Within GGA-PBEsol, CaCN₂ (R3̄m) (biaxially strained by +1.6% in the (0001) plane, cell otherwise fixed) is found to have a m_e* of 0.61 m0.
Within GGA-PBEsol, BeZnS₂ (P3m1) (-1% [0001] uniaxial strain) is found to have a m_e* of 0.46 m0.
Within GGA-PBEsol, layered LiCoO₂ is found to have a m_e* of 1.53 m0.
Within PBE+D3(BJ), In₂SeS (P3̄m1) is found to have a m_e* of 0.10 m0.
Within GGA-PBE, Cd₂MgZnTe₄ (P222₁) (2/2 SL) is found to have a m_e* of 0.10 m0.
ScInN₂ (I4̄2d) was studied in GGA-PBEsol, where its m_e* equals 0.45 m0.
In₃GaP₄ (Cm) (biaxially strained by -1.5% in the (001) plane) was studied in DFT-LDA (remark: doubtful: the gap is so narrow that the bands may be inverted), where its m_e* equals 0.04 m0.
Within r²SCAN, ZrGeC₂ (R3m) is found to have a m_e* of 0.43 m0.
Sr₂ZnN₂ (I4/mmm) (biaxially strained by +2.25% in the (001) plane) was studied in vdW-DF-C09, where its m_e* equals 0.32 m0.
BeAl₂C₂ (P3̄m1) was studied in TPSS, where its m_e* equals 0.37 m0.
Within WC, CaMg₂Sb₂ (P3̄m1) (biaxially strained by -0.5% in the (0001) plane) is found to have a m_e* of 0.30 m0.
Within PBE+D4, B3 BeS is found to have a m_e* of 0.37 m0.